At the PBE level, CsAcTe2 (R-3m, no. 166) shows a net magnetic moment of 0.00 μB/formula unit.
According to PBE+U, EuIrIn (Pnma, no. 62) (remark: another spin order may be lower) has a net magnetic moment of 7.04 μB/formula unit.
At the r2SCAN level, Fe2PtH (I4mm, no. 107) shows a net magnetic moment of 0.00 μB/formula unit.
According to r2SCAN, Hf5MoFe4 (P4/mmm, no. 123) has a net magnetic moment of 0.00 μB/formula unit.
According to r2SCAN, MoP2S (P-1, no. 2) has a net magnetic moment of 0.00 μB/formula unit.
According to PBE, cubic Mo4GaSe8 (remark: doubtful: the smearing may have much effect on the result; another spin order may be lower) has a net magnetic moment of 1.11 μB/formula unit.
According to r2SCAN, ScRh3Ge2 (P6mm, no. 183) has a net magnetic moment of 0.00 μB/formula unit.
At the PBEsol+SOC level, CoNi5 (P-62m, no. 189) shows a net magnetic moment of 4.91 μB/formula unit.
According to r2SCAN, MnCuP (Pnma, no. 62) has a net magnetic moment of 0.00 μB/formula unit.
At the PBEsol level, CoPdFe (P-3m1) (remark: another spin order may be lower) shows a net magnetic moment of 4.68 μB/formula unit.
According to HSE06+D3, chalcopyrite cadmium silicon diarsenide has a net magnetic moment of 0.00 μB/formula unit.
According to r2SCAN, Hf2ZrB4 (Immm, no. 71) has a net magnetic moment of 0.00 μB/formula unit.
According to LDA+SOC, Fe3Pt2Co5 (P4/mmm, no. 123) (remark: another spin order may be lower) has a net magnetic moment of 17.12 μB/formula unit.
According to r2SCAN+U, BaMo2O4 (Fd-3m, no. 227) has a net magnetic moment of 0.00 μB/formula unit.
According to PBEsol, CaCu5-type YCo5 has a net magnetic moment of 7.10 μB/formula unit.
At the PBE level, A15 Zr3Sn (Pm-3n) shows a net magnetic moment of 0.00 μB/formula unit.
According to HSEsol, Tb2MgS4 (Fd-3m, no. 227) (remark: 4f moments left out) has a net magnetic moment of 0.00 μB/formula unit.
According to r2SCAN+rVV10, DyTcB2 (Pnma) (remark: 4f moments left out) has a net magnetic moment of 0.00 μB/formula unit.
According to r2SCAN+rVV10, Cs2LiNbS4 (Fddd) has a net magnetic moment of 0.00 μB/formula unit.
At the r2SCAN level, t-zirconium(IV) oxide shows a net magnetic moment of 0.00 μB/formula unit.
At the LDA (VWN) level, MnSTe (P-6m2) (remark: another spin order may be lower) shows a net magnetic moment of 1.15 μB/formula unit.
According to r2SCAN, TaNiB2 (Pnma, no. 62) has a net magnetic moment of 0.00 μB/formula unit.
According to r2SCAN+rVV10, TlCrTe2 (P-3m1, no. 164) has a net magnetic moment of 0.00 μB/formula unit.
According to r2SCAN, Sc2NiP (Amm2, no. 38) has a net magnetic moment of 0.00 μB/formula unit.
According to TPSS, PtNi2 (I4/mmm, no. 139) has a net magnetic moment of 1.70 μB/formula unit.
At the PBEsol+SOC level, Y4Co3Pt (P4/mmm) (remark: another spin order may be lower) shows a net magnetic moment of 1.21 μB/formula unit.
At the r2SCAN+U level, Na2CrO3 (Cmcm, no. 63) shows a net magnetic moment of 0.00 μB/formula unit.
At the r2SCAN level, rocksalt vanadium(III) nitride shows a net magnetic moment of 0.00 μB/formula unit.
According to r2SCAN, Pt5Cd2AlSi7 (P3m1) has a net magnetic moment of 0.00 μB/formula unit.
At the HSE06 level, URh2Ge2 (Fmmm) shows a net magnetic moment of 0.00 μB/formula unit.
At the r2SCAN level, Pd15TcSe32 (P-1, no. 2) (remark: the magnetic order is undecided) shows a net magnetic moment of 1.43 μB/formula unit.
At the r2SCAN+rVV10 level, K2Pd3PtSe6 (P-3m1) shows a net magnetic moment of 0.00 μB/formula unit.